DFT results

According to r2SCAN+rVV10, GeSb2Se4 (R3m, No. 160) has a volume of the conventional unit cell (hexagonal axes, Z = 3) of 545.5 Å³ and a volume per atom of 25.97 Å³.